First-principles data

## C$_6$H$_5$N$_5$ (space group P-1, No. 2)
r²SCAN+rVV10 results
electron effective mass along a direction 8° from [01−1]: 2.2 m_0
m$_n$* at 11° to the bc-plane normal: 6.4 m_0
electron effective mass along a direction 11° from [111]: 7.8 m_0

## YTaPt$_2$Sn$_2$ (space group Pmn2$_1$, No. 31)
DFT (r2SCAN) results
electron effective mass along [001]: 0.64 m_0
electron mass parallel to the a-axis: 0.88 m_0
electron effective mass along [010]: 1.4 m_0

## Rb$_4$Ag$_2$SbP (space group Amm2, No. 38)
r²SCAN+rVV10 results
electron mass parallel to the a-axis: 0.24 m_0
electron effective mass along [010]: 0.62 m_0
electron effective mass along [001]: 0.86 m_0

## FrLi$_2$I$_3$ (space group P-4m2, No. 115)
r²SCAN+rVV10 results
ab-plane effective electron mass: 0.31 m_0
electron effective mass along [001]: 0.38 m_0

## LiAgTcCl$_6$ (space group P-31c, No. 163)
DFT (r2SCAN) results
ab-plane effective electron mass: 6.5 m_0
electron effective mass along [001]: 15 m_0

## K$_3$Lu(PO$_4$)$_2$ (space group P2$_1$/m, No. 11)
DFT (r2SCAN) results
electron effective mass m$_e$* at 24° from a: 0.50 m_0
electron effective mass along [010]: 0.52 m_0
electron effective mass along a direction 14° from [101]: 0.53 m_0

## Bi$_3$B$_5$O$_{12}$ (space group Pnma, No. 62)
r²SCAN+rVV10 results
electron effective mass along [010]: 0.61 m_0
electron mass parallel to the a-axis: 1.1 m_0

## KSn$_2$VF$_8$ (space group P-1, No. 2)
r²SCAN+U+rVV10 results
electron effective mass m$_e$* at 10° from a: 15 m_0

## CmMnPO (space group P4/nmm, No. 129)
DFT (r2SCAN) results
ab-plane effective electron mass: 2.5 m_0

## CsTl$_2$OsCl$_8$ (space group P2/m, No. 10)
r²SCAN+rVV10 results
electron effective mass along [001]: 1.6 m_0
conduction-band effective mass along the bc-plane normal: 22 m_0

## K(O$_2$)F$_2$ (space group C2/m, No. 12)
r²SCAN+rVV10 results
electron effective mass along a direction 2° from [101]: 3.8 m_0
electron effective mass along [010]: 46 m_0

## Rb$_2$Hg(SeO$_3$)$_2$ (space group R-3m, No. 166)
DFT (r2SCAN) results
ab-plane effective electron mass: 0.40 m_0
electron effective mass along [001]: 1.5 m_0

## MnSnGe$_2$Br$_8$ (space group P-1, No. 2)
r²SCAN+U+rVV10 results
electron effective mass along a direction 5° from [1−10]: 0.25 m_0
electron effective mass at 6° from the c axis: 1.4 m_0
electron effective mass along a direction 12° from [110]: 2.3 m_0

## C$_{15}$H$_{18}$ClNO$_2$ (space group P-1, No. 2)
r²SCAN+rVV10 results
electron effective mass m$_e$* at 2° from a: 2.2 m_0
m$_e$* at 3° from b: 15 m_0

## CsTlPuO$_4$ (space group Imma, No. 74)
DFT (r2SCAN) results
electron mass parallel to the a-axis: 1.4 m_0

## Cs$_2$PdTeO$_6$ (space group P-3m1, No. 164)
DFT (r2SCAN) results
ab-plane effective electron mass: 16 m_0
electron effective mass along [001]: 2.5 m_0